Compound, Space group, Functional, Unit cell volume (14 atoms) [Å³], Volume per atom [Å³]
La-Mg-Cu compound La2Mg3Cu2, C2/m, r2SCAN meta-GGA, 333.1, 23.79